Simulation summary

YPtSi2 [Cmcm, No. 63] / PET-OMAD-S (machine-learned potential) / volume of the unit cell: 283.4 Å³ / number of formula units Z: 4